Computed values

Calculations on Pb3Fe2F12 (P-1, No. 2) with r²SCAN+U yield a C45 of 1.9 GPa, a C46 of -0.9 GPa and a C56 of 3.9 GPa.

With r2SCAN meta-GGA, we obtain for RuS3O9 (Cc) a C44 of 13.1 GPa, a C55 of 24.1 GPa, a C66 of 24.8 GPa, a C15 of -10.0 GPa, a C25 of -5.8 GPa and a C35 of 3.4 GPa.

Calculations on Rb2Pu3TiO12 (R-3, No. 148) with r²SCAN+U yield a distance to the convex hull of 114 meV per atom and a calculated density of 6.15 g/cc.

With r²SCAN+rVV10, we obtain for AgSc5Te8 (F-43m, No. 216) (at 300 kelvin) a cubic-to-harmonic force ratio in percent at classical thermal displacements of 22, a % of heat-carrying phonon scattering from 4ph processes of 13 and a Wigner coherence term as a percentage of total κL of 6.